Calculated properties

Crystal	Space group	System	Functional	Remark	Phonon thermal conductivity in the a direction inside one 100 nm grain [W m⁻¹ K⁻¹]	Lattice thermal conductivity along the b axis within a single 100 nm grain [W m⁻¹ K⁻¹]	c-axis κ_ph within one 100 nm crystallite [W m⁻¹ K⁻¹]
Sc2MnCoO6	P21/c, monoclinic	temp. 600 K	r2SCAN+U	-	2.5	2.6	2.2
Sc2TeS2	Immm, orthorhombic	temp. 600 K	r2SCAN+rVV10	-	2.4	2.8	1.5
AlTeS3	P21/c, monoclinic	temp. 300 K	r2SCAN+rVV10	-	0.64	0.83	1.4
orthorhombic gallium sesquiselenide	Imm2, orthorhombic	temp. 300 K	r2SCAN+rVV10	-	7.8	3.2	2.8
Th2FeSe5	C2/c, monoclinic	temp. 600 K	r2SCAN meta-GGA	-	0.68	0.55	0.76
Ta2Mn4O9	P-3c1, trigonal	temp. 300 K	r2SCAN+U	-	2.9	2.9	3.1
ZnCoSi2O6	C2/c	at 600 K	r2SCAN+U	-	2.1	1.9	4.1
ZnMg2Se2S	Cmc21, orthorhombic	temp. 600 K	r2SCAN meta-GGA	-	2.7	2.9	3.1
La2SiO4Te	Pbcm, orthorhombic	temp. 600 K	r2SCAN meta-GGA	-	1.3	1.4	1.1
CdCu2SiTeS3	Cm, monoclinic	temp. 300 K	r2SCAN meta-GGA	-	1.6	1.6	1.4
Ti3SeCl7	P3	at 600 K	r2SCAN+U+rVV10	-	1.8	1.8	0.43
AlPSeS3	P1	at 300 K	r2SCAN meta-GGA	-	3.7	3.5	3.9
Ga3CuP2Se2	P-4m2, tetragonal	temp. 300 K	r2SCAN meta-GGA	-	5.9	5.9	2.3
BiTlRb2	P21/m, monoclinic	temp. 300 K	r2SCAN+rVV10	-	0.33	0.68	0.32
Sr2Si2O5(OH)2·H2O	Fdd2, orthorhombic	temp. 300 K	r2SCAN meta-GGA	-	1.7	1.2	1.6
MnK2Se2	Ibam, orthorhombic	temp. 300 K	r2SCAN+rVV10	-	0.94	0.60	1.6
Mn3Cs2Te4	Ibam, orthorhombic	temp. 300 K	r2SCAN+rVV10	-	0.94	0.85	0.74
gold monocyanide	P6mm, hexagonal	temp. 300 K	r2SCAN+rVV10	-	0.93	0.93	41
ZrCr2S4	C2/m, monoclinic	temp. 600 K	r2SCAN meta-GGA	metallic, and in good metals electrons carry most of the heat; the lattice part leaves out scattering by electrons, so may be too high	1.6	2.2	1.4
CuPtO2	Pmna	at 300 K	r2SCAN meta-GGA	-	22	15	21
CrTmTeO6	P-31c, trigonal	temp. 300 K	r2SCAN+U	-	8.0	8.0	6.7
RhLiS4	P21/c, monoclinic	temp. 600 K	r2SCAN meta-GGA	-	4.9	5.1	5.3
Sr2YCu2AlO7	Ima2	at 300 K	r2SCAN meta-GGA	-	1.3	2.7	3.5
Bi2Se2S	R3m, rhombohedral	temp. 300 K	r2SCAN+rVV10	-	1.9	1.9	0.34